Formula & Symmetry & Functional & Remark & Magnetic moment [μB per formula unit] \\
\hline
NaAlSn & P4/nmm & DFT (r2SCAN) & - & 0.00 \\
BaRhGe & P4/nmm, no. 129 & optB88-vdW & - & 0.00 \\
FeAl$_2$CrO$_6$ & R3, no. 146 & DFT (r2SCAN) & - & 2.0 \\
kappa-Fe$_3$AlC & - & DFT (r2SCAN) & - & 6.08 \\
LiAg$_3$Ru$_2$O$_6$ & C2/m, no. 12 & HSE12 & other calculations of this phase find no net moment & 4.00 \\
CrPd$_3$Au & C2/c, no. 15 & HSEsol & not the ground state & 4.02 \\
La8Ge5Te & I-4 & DFT (PBEsol) & - & 0.00 \\
Rb$_2$Zn$_3$Ga$_3$As$_6$ & R32, no. 155 & DFT (PBEsol) & - & 0.00 \\
Hf$_2$SnSb$_3$ & Pmn2$_1$, no. 31 & r2SCAN+rVV10 & - & 0.00 \\
Ag$_2$GaAlO$_4$ & C2/m, no. 12 & DFT (r2SCAN) & - & 0.00 \\
Ti$_2$CuAu$_3$In$_2$ & P$\bar{4}$m2, no. 115 & hybrid DFT (HSE06) & - & 0.00 \\
NaLi$_3$Zn$_2$I$_8$ & P$\bar{4}$, no. 81 & r2SCAN+rVV10 & - & 0.00 \\